## CsTiP2O7 (#14)
r2SCAN+U results
formation energy from the elements: -2.8 eV/atom